Calculated properties

## FrCeAuTe3 in Cmcm, #63
r2SCAN+rVV10 results
mean atomic volume: 36 Å³/atom

## InPbClI2 in Cmcm, #63, nanosheet, 1 layer
rVV10 results
cleavage energy Ecl: 0.5 J m-2

## MnCo8 in I4/mmm, #139
r²SCAN results
magnetization: 2.09 T
spin polarization at the Fermi level: -52 %

## YZnIn in P-6m2, #187
r²SCAN results
plasma energy: 4.90 eV
RMS Fermi velocity: 6.21 ×10⁵ m/s
resistivity–mean free path product (ρλ): 13.4 ×10⁻¹⁶ Ω m²
ωp,min: 4.60 eV
plasma frequency along the direction where it is highest: 5.45 eV
ρ0λ along the best axis: 10.2 ×10⁻¹⁶ Ω m²

## AgAl3As2Te2 in P-4m2, electrons
r2SCAN+SOC results
remark: The undoped crystal's own electrons and holes change the coefficient by 10 μV/K or more up to 10¹⁸ per cm³ at 900 K, and the second set's often at heavier doping and lower temperature too. Those values hang on the gap, and on giving electrons and holes the same relaxation time. r2SCAN usually makes a gap too narrow. HSE06 gives these bands a gap of 1.46 eV
Seebeck coefficient at 900 K and a carrier concentration of 1e+18 cm⁻³: -559 uV/K
Seebeck coefficient at 900 K and a carrier concentration of 1e+19 cm⁻³: -381 uV/K
Seebeck coefficient at 900 K and a carrier concentration of 1e+20 cm⁻³: -203 uV/K
Seebeck coefficient at 900 K and a carrier concentration of 1e+21 cm⁻³: -115 uV/K

## MgCu2-type ScNi2(111)/hexagonal K3P(0001) stack
r2SCAN+rVV10 with HSE06 band edges results
remark: this method failed a lab check: a barrier's change between two metals on one substrate
ΦBn: 0.228 eV
ΦBp: 0.645 eV

## In5PAs3Sb in Imm2
PET-OMAD-S (machine-learned potential) results
frequency of the lowest Γ-point optical mode (negative values denote imaginary frequencies): 36.27 cm^-1

## Hg5I2 in C2/m, #12
r2SCAN+rVV10 shifted to the HSE06 gap results
refractive index at 589 nm for light polarized nearly perpendicular to the ab plane: 3.67
real part of the refractive index for E ∥ b at 589 nm: 3.79
n(589 nm) at 3° from the a axis: 5.08